Task: estimate the r2SCAN meta-GGA result for Ba₃ZrSn₂O₉ [#123].
Answer: volume of the unit cell 216.0 Å³ and number of formula units Z 1

Task: estimate the r2SCAN meta-GGA result for Ta₅Au₇ [#12].
Answer: unit-cell volume 415.2 Å³ and number of atoms in the cell 24

Q: What does DFT (PBEsol) give for Cs2HF [P4/mmm]?
A: The unit cell volume is 111.4 Å³, the number of formula units Z is 1 and the volume per atom is 27.86 Å³.

Task: estimate the r2SCAN+U+rVV10 result for Mn(BF₄)F [#85].
Answer: cell volume 166.0 Å³ and number of formula units Z 2

Q: What does HSE06+D3 give for CdGa2S4 [I-4]?
A: The unit cell volume is 305.5 Å³, the number of formula units Z is 2 and the volume per atom is 21.82 Å³.

Task: estimate the DFT (PBE) result for rhombohedral BiFeO3 [R3c] (remark: not the ground state).
Answer: conventional cell volume (hexagonal axes, 30 atoms) 373.2 Å³

Task: estimate the DFT (PBEsol) result for CoSe [#194].
Answer: unit cell volume 55.65 Å³ and number of formula units Z 2

Q: What does rev-vdW-DF2 give for Ti3Mo3PtAl [R3]?
A: The unit cell volume (hexagonal axes) is 375.1 Å³, the number of atoms in the cell is 24 and the volume per atom is 15.63 Å³.

Q: What does r2SCAN meta-GGA give for In₆B [#164]?
A: The conventional cell volume is 1326 Å³ and the number of formula units Z is 8.

Task: estimate the SevenNet-0+D3(BJ) (machine-learned potential) result for Sr₂ZnTe₂F₂ [#115].
Answer: conventional cell volume (Z = 1) 165.9 Å³

Task: estimate the r2SCAN meta-GGA result for Nb2V3Ge [R-3m].
Answer: volume of the conventional unit cell (hexagonal axes) 270.0 Å³, number of formula units Z 3 and volume per atom 15.00 Å³

Q: What does r2SCAN meta-GGA give for ScMn₆Sn₂Ge₄ [#191]?
A: The unit cell volume (13 atoms) is 197.7 Å³ and the volume per atom is 15.21 Å³.

Q: What does r2SCAN meta-GGA give for TaNbW₁₀ [#2]?
A: The volume of the conventional unit cell is 194.3 Å³ and the number of formula units Z is 1.

Q: What does DFT (PBEsol) give for TaMoPt4 [Pmmm]?
A: The volume of the unit cell is 91.26 Å³ and the number of formula units Z is 1.

Q: What does DFT (PBEsol) give for Lu₃NiGa₂Al₃ [#189]?
A: The volume of the conventional unit cell is 161.7 Å³, the number of formula units Z is 1 and the volume per atom is 17.97 Å³.

Q: What does r2SCAN+rVV10 give for Sr₂Co₃ [#164]?
A: The unit-cell volume (Z = 1) is 127.2 Å³ and the volume per atom is 25.45 Å³.

Task: estimate the r2SCAN meta-GGA result for NbV₂Ga₃ [#65].
Answer: volume of the unit cell 179.0 Å³ and number of atoms in the cell 12

Q: What does r2SCAN meta-GGA give for NiAg2Zn3 [P4/mmm]?
A: The unit cell volume is 85.30 Å³ and the number of formula units Z is 1.

Task: estimate the PBE+D3(BJ) result for Pt₂SSe₃ [#10].
Answer: unit cell volume 230.2 Å³ and number of formula units Z 2

Q: What does r2SCAN+rVV10 give for CsMgSiTe₃ [#60]?
A: The cell volume V (48 atoms) is 1778 Å³.

Task: estimate the DFT (PBEsol) result for Mg₃P₂O₈ [#64].
Answer: unit cell volume (52 atoms) 513.1 Å³

Task: estimate the DFT (PBEsol) result for Ti₃GeN₂ [#194].
Answer: cell volume (12 atoms) 136.6 Å³

Q: What does PET-MAD-S 1.6 (machine-learned potential) give for ScSbSTe₂ [#8]?
A: The unit-cell volume is 603.4 Å³ and the number of formula units Z is 4.

Q: What does DFT-LDA give for chalcopyrite MgSiP₂?
A: The unit cell volume (16 atoms) is 327.6 Å³.